Computed values

NbNaKOF5 (P4/nmm, #129) | r²SCAN | highest infrared-active longitudinal optical mode frequency 1012 cm-1
HfCeCa2As4 (P2/m, #10) | r²SCAN | main component V_zz of the EFG tensor at Hf -4.63 ×10²¹ V/m² | η_Q(Hf) 0.23 | magnitude of e²qQ/h at the Hf site 377 MHz | highest zero-field quadrupole resonance frequency of the Hf nuclei 80.4 MHz
Ba3Y4O9 (R3), +1.2% biaxial strain in the (0001) plane | PBEsol | (0001) out-of-plane strain -0.688 %
C15H12N2O4 (P-1, #2) | r2SCAN+rVV10 | N 2p orbital occupancy per atom 2.8 | barycentre of the filled part of the N 2p band referenced to the valence band edge E_v -6.28 eV
Cu2EuKTe4 (P4mm, #99) | r2SCAN+rVV10 | volume dependence of the magnetic moment, ∂ln m/∂ln V 0.03 | bulk modulus (K) 34.9 GPa
aluminium (Pm-3n, #223) | r²SCAN | mean atoms-in-molecules (AIM) charge on Al 0.00 e
Pd2SrAs2 (P4/nmm, #129) | r²SCAN | NN Pd–As separation 2.51 angstrom | NN Sr–As separation 3.35 angstrom
AlNi3B (P6_3/mmc, #194) | r²SCAN | main component V_zz of the EFG tensor at Ni 2.09 ×10²¹ V/m² | η_Q(Ni) 0.02 | magnitude of e²qQ/h at the Ni site 8.18 MHz | highest zero-field quadrupole resonance frequency of the Ni nuclei 4.09 MHz | main component V_zz of the EFG tensor at Al -3.30 ×10²¹ V/m² | η_Q(Al) 0.00